* ZnAgPd₂ in P4/mmm, no. 123: HSE06 unit cell volume (4 atoms) 60.91 Å³, volume per atom 15.23 Å³
* Zn₃ZrMg in Cmcm, no. 63: r2SCAN unit cell volume 346.2 Å³, number of formula units Z 4
* SnGe₅Pb₂ in Cmm2, no. 35: PBEsol cell volume V 456.4 Å³, number of atoms in the cell 16
* orthorhombic InS in Pnnm: PBEsol unit-cell volume (Z = 4) 183.3 Å³
* In₄Se₃S in R3m, no. 160: SevenNet-l3i5+D3(BJ) (machine-learned potential) volume of the conventional unit cell (hexagonal axes) 694.2 Å³, number of formula units Z 3
* Y3Ni4As4 in Immm: r2SCAN cell volume 375.7 Å³, number of atoms in the cell 22
* SnGeSi14C4 in Pm: GFN1-xTB (tight binding) (remark: doubtful: this method may have relaxed the cell to another structure than the given one) unit-cell volume 362.8 Å³, number of formula units Z 1, volume per atom 18.14 Å³
* Zn₂GeSiBiSb₃ in P1, no. 1: LDA conventional cell volume (Z = 1) 222.0 Å³
* AlRbSi₂O₆ in C222₁, no. 20: r2SCAN unit cell volume 622.0 Å³, number of formula units Z 4, volume per atom 15.55 Å³
* In7P2As4Sb in R3m: PBEsol unit cell volume (hexagonal axes) 1188 Å³, number of formula units Z 3, volume per atom 28.28 Å³
* TcIrMg₂O₆ in R3, no. 146: r2SCAN volume of the conventional unit cell (hexagonal axes, 30 atoms) 314.4 Å³
* GaHf₂N in P6₃/mmc, no. 194: r2SCAN conventional cell volume 123.0 Å³, number of atoms in the cell 8